{"formula": "Mn1 Na2 Np1 Te4", "sg": "P2/m, no. 10", "xc": "r2SCAN+rVV10", "mean Bader basin volume V_Bader of Na [Å³]": 10.2, "mean Bader basin volume V_Bader of Mn [Å³]": 14.5, "mean Bader basin volume V_Bader of Np [Å³]": 22.7, "mean Bader basin volume V_Bader of Te [Å³]": 45.6}
{"formula": "Ag1 Sr1 Te2", "sg": "I4/mmm, no. 139", "xc": "r2SCAN+rVV10", "mean Bader basin volume V_Bader of Ag [Å³]": 22.0, "mean Bader basin volume V_Bader of Sr [Å³]": 19.8, "mean Bader basin volume V_Bader of Te [Å³]": 36.8}
{"formula": "Ga3 Pt1 Y1", "sg": "I4mm, no. 107", "xc": "r2SCAN", "mean Bader basin volume V_Bader of Y [Å³]": 16.4, "mean Bader basin volume V_Bader of Pt [Å³]": 26.0, "mean Bader basin volume V_Bader of Ga [Å³]": 17.1}
{"formula": "Ag1 Np1 Sr1 Te3", "sg": "P2_1/m, no. 11", "xc": "r2SCAN+rVV10", "mean Bader basin volume V_Bader of Ag [Å³]": 21.4, "mean Bader basin volume V_Bader of Sr [Å³]": 20.8, "mean Bader basin volume V_Bader of Np [Å³]": 23.3, "mean Bader basin volume V_Bader of Te [Å³]": 43.3}